DFT (r2SCAN) gives La4As3Se (Cmmm, orthorhombic) a bulk elastic modulus of 71 GPa.

DFT (r2SCAN) gives AlPtRhNi (I-4m2, tetragonal) a bulk elastic modulus of 217 GPa.

DFT-PBEsol gives VK3S2Se2 (Cmm2, orthorhombic) a bulk elastic modulus of 7 GPa.

DFT (r2SCAN) predicts that IrFeCaP2 (I-4m2, tetragonal) has a bulk elastic modulus of 84 GPa.